Computed values

With PBEsol, we obtain for Ni₃RhLu₂ (space group R3̄m, rhombohedral) a compression modulus of 156 GPa. Calculations on chalcopyrite CuGaTe2 (space group I-42d) with r2SCAN+SOC (remark: The undoped crystal's own electrons and holes change the coefficient by 10 μV/K or more up to 10¹⁹ per cm³ at 900 K, and the second set's often at heavier doping and lower temperature too. Those values hang on the gap, and on giving electrons and holes the same relaxation time. r2SCAN usually makes a gap too narrow. HSE06 gives these bands a gap of 1.18 eV) yield an intrinsic a-axis conductivity per unit relaxation time (σa/τ) at T = 600 K of 0.0074 ×10¹⁸ per Ω m s, an intrinsic a-axis conductivity per unit relaxation time (σa/τ) at T = 900 K of 0.13 ×10¹⁸ per Ω m s, an intrinsic c-axis conductivity per unit relaxation time (σc/τ) at T = 600 K of 0.0069 ×10¹⁸ per Ω m s and an intrinsic c-axis conductivity per unit relaxation time (σc/τ) at T = 900 K of 0.11 ×10¹⁸ per Ω m s. With r2SCAN, we obtain for TlZnDy (space group P6₃/mmc, hexagonal) a Vzz at the Zn nucleus of 5.26 ×10²¹ V/m², a Zn quadrupolar asymmetry parameter ηQ of 0.00, a Zn quadrupolar coupling magnitude of 15.5 MHz, a highest nuclear quadrupole resonance frequency of zinc of 4.66 MHz, a Vzz at the Tl nucleus of 13.4 ×10²¹ V/m² and a Tl quadrupolar asymmetry parameter ηQ of 0.00. Calculations on Zn₄Ni₁₅Zr (space group P4/mmm, tetragonal) with r2SCAN yield a number of electrons in occupied 4d states per Zr atom of 3.3, an occupied Zr 4d band center relative to the Fermi level of -3.09 eV, a number of electrons in occupied 3d states per Ni atom of 8.9, an occupied Ni 3d band center relative to the Fermi level of -1.88 eV, a number of electrons in occupied 3d states per Zn atom of 10 and an occupied Zn 3d band center relative to the Fermi level of -7.22 eV.